DFT results

Task: estimate the GFN1-xTB (tight binding) result for orthorhombic SiGe (Pnnm).
Answer: conventional cell volume 185.5 Å³ and number of formula units Z 4

Q: What does r2SCAN+rVV10 give for Cs2HgPdCl6 (P4/mmm)?
A: The unit-cell volume (Z = 1) is 271.8 Å³.